* monoclinic Tl₂HfCl₂Br₄ (C2/m, No. 12): PBEsol (remark: without LO-TO splitting) highest-frequency Γ mode without LO–TO splitting 296 1/cm
* triclinic CsSnSe₃ (P1̄, No. 2): r2SCAN+rVV10 number of 5p electrons per cesium atom in filled states 6.0, occupied Cs 5p band center relative to the valence band maximum -7.88 eV, number of 5s electrons per tin atom in filled states 1.2, occupied Sn 5s band center relative to the valence band maximum -7.57 eV, number of 5p electrons per tin atom in filled states 2.1, number of 4p electrons per selenium atom in filled states 4.6
* rhombohedral CdIn₄P₄Se (R3m, No. 160): PBEsol (remark: without LO-TO splitting) highest-frequency Γ mode without LO–TO splitting 323 1/cm
* monoclinic Ca₂AgBiSe₄ (P2/m, No. 10): r2SCAN+rVV10 bulk-to-shear modulus ratio 2.08, P-wave velocity VP 4.06 km/s, transverse acoustic velocity 2.20 km/s, Debye sound velocity vD 2.45 km/s, TD 248 K, amorphous limit of the lattice thermal conductivity 0.54 W/m·K
* orthorhombic SrPt₂In (Pmma, No. 51): r²SCAN magnitude of the In quadrupole coupling constant 286 MHz, position of the highest-frequency peak in the indium NQR spectrum 47.7 MHz
* orthorhombic Rh₃AuZn₄ (Pmmm, No. 47): r²SCAN absorption cross section per unit volume of a small sphere in water from 400 to 700 nm 17 μm²/μm³, absorption cross section per unit volume of a small sphere in water from 700 to 1350 nm 6.0 μm²/μm³
* WMo2Se6 (P3m1): r2SCAN shifted to the HSE06 gap with spin–orbit coupling static index of refraction (electronic only) 3.49, electronic contribution to the dielectric constant 12.2, optical constant n at 589 nm 4.23, optical anisotropy Δn in the long-wavelength limit 0.759, birefringence value (Δn) at λ = 589 nm 1.399, direct absorption edge (α = 1 μm⁻¹) 1.70 eV
* α-Sn (Fd3̄m, No. 227), CB electrons: r2SCAN with spin–orbit coupling (remark: The undoped crystal's own electrons and holes change the coefficient by 10 μV/K or more up to 10¹⁹ per cm³ at 300 K, up to 10²⁰ at 600 K and up to 10²⁰ at 900 K, and the second set's often at heavier doping and lower temperature too. Those values hang on the overlap, and on giving electrons and holes the same relaxation time. r2SCAN can close a real gap. HSE06 gives these bands no gap) Seebeck coefficient at 900 K and a carrier concentration of 1e+18 cm⁻³ -93 μV/K, Seebeck coefficient at 900 K and a carrier concentration of 1e+19 cm⁻³ -99 μV/K, Seebeck coefficient at 900 K and a carrier concentration of 1e+20 cm⁻³ -122 μV/K, Seebeck coefficient at 900 K and a carrier concentration of 1e+21 cm⁻³ -60 μV/K
* La2ZnO4 (P42/ncm): HSE06 formation energy per atom -2.88 eV/atom
* orthorhombic Y₂Ti₂O₇ (Cmc2₁, No. 36), CB electrons: HSE06 with spin–orbit coupling maximum power factor per unit relaxation time (PF/τ) at room temperature 17 ×10¹⁰ W/(m K² s), maximum power factor per unit relaxation time (PF/τ) at 600 K 25 ×10¹⁰ W/(m K² s), maximum power factor per unit relaxation time (PF/τ) at 900 K 29 ×10¹⁰ W/(m K² s)
* rhombohedral PtB (R3̄m, No. 166): r²SCAN CIE L* 73, CIE 1976 a* coordinate 1, b* 4, colour coordinate C* (CIELAB) 4
* tetragonal DyMn₂Si₂ (I4/mmm, No. 139): r²SCAN (remark: metallic, and in good metals electrons carry most of the heat) bulk-to-shear modulus ratio 1.45, P-wave velocity VP 6.01 km/s, transverse acoustic velocity 3.60 km/s, Debye sound velocity vD 3.99 km/s, TD 474 K, amorphous limit of the lattice thermal conductivity 1.2 W/m·K
* monoclinic TiTa₂Nb₂ (C2/m, No. 12): r²SCAN average Bader volume per Ti atom 12.1 Å³, average Bader volume per Ta atom 19.6 Å³, average Bader volume per Nb atom 19.0 Å³
* trigonal CsTlCeCl₆ (P3̄1c, No. 163): r2SCAN+rVV10 shifted to the HSE06 gap ordinary refractive index at 589 nm 1.91, refractive index for 589 nm light polarised parallel to the c-axis 1.78
* orthorhombic CuZn₂ (Pnma, No. 62): r²SCAN first-neighbor distance r(Cu–Zn) 2.59 Å
* monoclinic Be₂Ge₂As₃P (C2, No. 5), neutral vacancy on the Be sublattice, μ_Be at the Be-rich limit: r²SCAN unrelaxed formation energy E_f 2.98 eV, variation of the total magnetic moment 0.0 μB
* HgZnTe2 (P-4m2), (112) surface, ending in Te over HgZn, from the bulk band edges: HSE06 surface ionization potential 5.32 eV
* monoclinic Mn₄(PO₄)₃ (Cc, No. 9): r2SCAN+U bulk-to-shear modulus ratio 3.09, P-wave velocity VP 6.37 km/s, transverse acoustic velocity 3.03 km/s, Debye sound velocity vD 3.41 km/s, TD 445 K, amorphous limit of the lattice thermal conductivity 1.3 W/m·K
* h-BN, P in an interstitial position: r2SCAN+rVV10 with HSE06 band edges full width at half maximum of the emission band at room temperature for hole capture at charge -1 0.62 eV
* orthorhombic Cu₅In (Cmmm, No. 65), Zn replacing Cu (site 1 of 3), 1/30 substitution: PBEsol substitutional energy 0.02 eV
* tetragonal Ni₂Pt₂SnSi (P4mm, No. 99): r²SCAN Ni-site Vzz -2.41 ×10²¹ V/m², quadrupole asymmetry parameter for nickel 0.93, magnitude of the Ni quadrupole coupling constant 9.45 MHz, position of the highest-frequency peak in the nickel NQR spectrum 5.36 MHz, Sn-site Vzz -7.57 ×10²¹ V/m², quadrupole asymmetry parameter for tin 0.00
* KCrOsO6 (P312): r²SCAN energy above the convex hull 99 meV per atom, cohesive energy (E_coh) 4.87 eV/atom, ρ 4.74 g/cc, DFT+SOC formation energy -1.589 eV/atom
* monoclinic Dy₆C₃S₂ (C2/m, No. 12): r²SCAN particle elongation (Gibbs–Wulff construction) 1, flatness of the equilibrium crystal shape 1.082, dominant facet family's share of the equilibrium crystal shape (ECS) area 61 %, Wulff-shape surface energy Σγ_hkl A_hkl/ΣA_hkl 0.97 J m⁻², ΔEf (5 nm particle) -1.082 eV/atom, Wadell sphericity of the Wulff polyhedron 0.83
* trigonal SrPtNpO₆ (P3̄1c, No. 163): r²SCAN Np magnetic moment 1.06 μB, O magnetic moment -0.05 μB